When tetragonal Au₂AgSn₂ (I4₁/amd) is calculated with DFT-PBE, the volume of the unit cell is 464.0 Å³, the number of formula units Z is 4 and the volume per atom is 23.20 Å³.
We ran DFT (r2SCAN) on monoclinic Mg₃RhIn₃ (C2/m) and found that its unit-cell volume is 588.3 Å³, its number of atoms in the cell is 28 and its volume per atom is 21.01 Å³.
We ran r2SCAN+rVV10 on Rb-struvite (RbMgPO₄·6H₂O) and found that its cell volume is 462.0 Å³ and its number of atoms in the cell is 50.
When tetragonal PaPtSi (I4₁md) is calculated with DFT (r2SCAN), the cell volume V (12 atoms) is 237.6 Å³.
When TiSiC2 (P3m1) is calculated with SevenNet-l3i5 (machine-learned potential), the unit-cell volume is 47.72 Å³ and the number of formula units Z is 1.
We ran DFT (LDA) on hexagonal NaGaS₂ (P-6m2) and found that its conventional cell volume (Z = 2) is 184.0 Å³.
We ran DFT-PBE on orthorhombic GdV₂B₆ (Immm) and found that its cell volume (Z = 2) is 174.2 Å³.
When tetragonal NiGeSe₂ (P4/nmm) is calculated with DFT (LDA), the unit cell volume (Z = 2) is 155.7 Å³.
When tetragonal NbSn₂ (I4/mcm) is calculated with DFT-PBEsol, the unit-cell volume is 262.6 Å³ and the number of atoms in the cell is 12.
We ran r2SCAN+rVV10 on CsAgTe (Cmce) and found that its unit-cell volume is 925.9 Å³, its number of formula units Z is 8 and its volume per atom is 38.58 Å³.
We ran DFT-PBE on tetragonal CaMnPb₂ (I4/mmm) (remark: not the ground state) and found that its unit cell volume (16 atoms) is 433.1 Å³ and its volume per atom is 27.07 Å³.
We ran HISS on tetragonal PtLiZn (I4mm) and found that its conventional cell volume is 79.83 Å³ and its number of formula units Z is 2.
We ran DFT-PBE on 1T-PtS₂ (P-3m1) (remark: it relaxed far from the starting structure) and found that its cell volume is 71.94 Å³ and its number of atoms in the cell is 3.
We ran DFT (r2SCAN) on triclinic Na₂Al₂Se₃S (P1) and found that its unit-cell volume is 196.5 Å³ and its number of formula units Z is 1.
We ran r2SCAN+rVV10 on AlGaSb2 (P-4m2) and found that its unit cell volume is 115.3 Å³ and its number of formula units Z is 1.
We ran optB86b-vdW on monoclinic RbNbOI₄ (C2) and found that its unit cell volume (Z = 2) is 469.4 Å³.
We ran MACE-MPA-0 (machine-learned potential) on cubic MnGa₄ (Im-3m) and found that its volume of the unit cell is 179.0 Å³ and its number of formula units Z is 2.
When tetragonal ordered MgS₀.₅Se₀.₅ (P-4m2) is calculated with MS2, the unit cell volume (4 atoms) is 97.02 Å³.
When Rh2PdGa3 (P4/mmm) is calculated with DFT (r2SCAN), the volume of the conventional unit cell (6 atoms) is 83.40 Å³.
We ran SG4 on monoclinic Ge₄Si₃C (Pm) and found that its unit cell volume is 146.4 Å³ and its number of formula units Z is 1.
We ran r2SCAN+rVV10 on Cs4Rb2SbAs (P-6m2) and found that its unit cell volume is 385.8 Å³ and its number of formula units Z is 1.
We ran DFT (r2SCAN) on orthorhombic ZrMoCr (Imma) and found that its unit cell volume is 206.2 Å³, its number of atoms in the cell is 12 and its volume per atom is 17.18 Å³.
We ran HSE12s on monoclinic MgCu₂SiS₂Se₂ (C2) and found that its conventional cell volume is 327.2 Å³ and its number of atoms in the cell is 16.
We ran DFT (r2SCAN) on monoclinic Ni₄BP (C2/c) and found that its volume of the unit cell is 235.7 Å³ and its number of atoms in the cell is 24.
When Co3CuAu4In4 (P2/m) is calculated with DFT-PBEsol, the unit cell volume is 216.8 Å³ and the number of formula units Z is 1.
When monoclinic Pd₂PtCo₃O₆ (C2/m) is calculated with DFT (LDA), the unit cell volume is 235.7 Å³ and the number of formula units Z is 2.
When NaMn(SO4)2 (P-1) is calculated with r2SCAN+U, the unit cell volume is 147.0 Å³ and the number of formula units Z is 1.
When orthorhombic Pt₂Pd₃Ni₃ (Pmmm) is calculated with GAM (remark: doubtful), the cell volume is 114.1 Å³ and the number of formula units Z is 1.
We ran SCAN on MgTiCu4In2 (P4/mmm) and found that its volume of the conventional unit cell (Z = 1) is 119.8 Å³.
When orthorhombic ordered Ta₀.₅Nb₀.₅N (Imm2) is calculated with DFT-PBEsol, the volume of the conventional unit cell is 85.19 Å³ and the number of atoms in the cell is 8.
When hexagonal GdCuIn (P-62m) is calculated with DFT-PBEsol, the unit cell volume (Z = 3) is 186.3 Å³.
We ran SevenNet-l3i5 (machine-learned potential) on trigonal In₃Al₃As₂Sb₄ (P3m1) and found that its unit cell volume (Z = 1) is 373.1 Å³.